Computed values

1. scandium vanadate in Cmcm, Mg replacing Sc: r²SCAN with HSE06 band edges emission bandwidth at 300 K for electron capture by a center of charge 0 0.74 eV
2. PtLi2TeO6 in Pnn2: DFT-r2SCAN distance between the nearest lithium and oxygen atoms 1.91 Å, distance between the nearest tellurium and oxygen atoms 1.94 Å, distance between the nearest platinum and oxygen atoms 2.00 Å
3. NpTl3Sb2Se6 in C2/m: r²SCAN+rVV10 E(VB) − E(VB−1) in the spin channel of the valence-band maximum 0.19 eV
4. o-silicon diphosphide in Pnma: r²SCAN+rVV10 electron effective mass m* 0.40 m₀
5. Sn2CaTe3 in P-3m1, (0001)-plane biaxial strain: -1%: BEEF-vdW direction-averaged hole mass m_h (harmonic mean) 0.154 m₀, elastic strain energy 1.273 meV per atom, ⟨σ_∥⟩ (tension positive) -0.589 GPa
6. Zn3RuFe2 in P4/mmm, at the lattice parameters of Fe2RuAl3: SevenNet-l3i5 (machine-learned potential) minimum optical phonon frequency ω_min at the Γ point (imaginary modes negative) 109.3 1/cm
7. MgAlO5As in C2/c: DFT-r2SCAN m_h* normal to the bc plane 1.6 m₀, m_h* (∥ c) 9.4 m₀, hole eff. mass (b direction) 45 m₀
8. Cu3AsS4 in Pmn21, electrons: r²SCAN + SOC (remark: The undoped crystal's own electrons and holes change the coefficient by 10 μV/K or more up to 10¹⁸ per cm³ at 300 K, up to 10¹⁹ at 600 K and up to 10²⁰ at 900 K, and the second set's often at heavier doping and lower temperature too. Those values hang on the gap, and on giving electrons and holes the same relaxation time. r2SCAN usually makes a gap too narrow. HSE06 gives these bands a gap of 0.94 eV) maximum power factor per unit relaxation time (PF/τ) at 300 K 10 ×10¹⁰ W/(m K² s), maximum power factor per unit relaxation time (PF/τ) at 600 K 25 ×10¹⁰ W/(m K² s), maximum power factor per unit relaxation time (PF/τ) at 900 K 32 ×10¹⁰ W/(m K² s)
9. Mg4Se3Br2 in Fdd2: r²SCAN+rVV10 net spin moment 0.00 μ_B/atom
10. Cu2BeGeSe4 in I-4, (101) surface: DFT-r2SCAN (remark: may be polar) surface energy γ 0.52 J/m^2
11. MnFe2 in I4/mmm: DFT-r2SCAN formation energy from the elements 0.10 eV/atom
12. TaGeSb in P4/nmm: PET-OMat-S (machine-learned potential) minimum optical phonon frequency ω_min at the Γ point (imaginary modes negative) 92.69 1/cm
13. Mo2Ba3O8 in C2: r²SCAN+U hole mass 10° off the bc-plane normal 14 m₀, hole eff. mass (b direction) 22 m₀
14. ScY3O6 in Ia-3, O vacancy defect, defect formation energy minimized over growth conditions: r²SCAN with HSE06 band edges formation energy at the VBM for charge state +2 -6.75 eV, formation energy at the VBM for charge state +1 -3.69 eV, formation energy at the VBM for charge state 0 0.47 eV, formation energy at the VBM for charge state -1 5.45 eV, formation energy at the VBM for charge state -2 10.76 eV
15. InCuIrTi in F-43m: optB88-vdW average volume per atom 16.0 Å^3/atom
16. SnAgHo in P63mc: DFT-HSE06 undoped thermopower S at 300 K with relaxation time inversely proportional to the DOS 8 μV/K, undoped thermopower S at 600 K with relaxation time inversely proportional to the DOS 20 μV/K, undoped thermopower S at 900 K with relaxation time inversely proportional to the DOS 26 μV/K
17. CuGa0.733Rh0.267O2 in R-3m, substitutionally disordered alloy: DFT-HSE06 computed band gap E_g 2.70 eV
18. GdSI in Pmmn, at a temperature of 600 K: r²SCAN+rVV10 frequency at 50% cumulative lattice thermal conductivity 59 1/cm, frequency at 90% cumulative lattice thermal conductivity 259 1/cm
19. Li2CaSiS4 in I-42m: DFT-PBEsol direction-averaged hole mass m_h (harmonic mean) 0.658 m₀, isotropic shear modulus μ (Hill approximation) 23.79 GPa, E_Hill 61.14 GPa, C11 91.58 GPa, C12 21.51 GPa
20. BaPd(IO3)4 in P1: vdW-DF-cx formation energy from the elements -0.77 eV/atom
21. LiLa2PtO6 in P21/c: DFT-r2SCAN net magnetization 0.094 T, spin polarization ratio at the Fermi level -94 %
22. ordered Zr0.2Ti0.8Co in P4/mmm: DFT-r2SCAN distance between the nearest titanium and cobalt atoms 2.56 Å, distance between the nearest zirconium and cobalt atoms 2.77 Å
23. SnHf4C2Te in P-6m2: DFT-r2SCAN hafnium 5d density of states at the Fermi energy per eV per hafnium atom 0.40, tin 5s density of states at the Fermi energy per eV per tin atom 0.036, tin 5p density of states at the Fermi energy per eV per tin atom 0.32, carbon 2p density of states at the Fermi energy per eV per carbon atom 0.057, tellurium 5s density of states at the Fermi energy per eV per tellurium atom 0.016, tellurium 5p density of states at the Fermi energy per eV per tellurium atom 0.054
24. GaCu4Pd5 in P4/mmm: DFT-r2SCAN bulk modulus B_0 173 GPa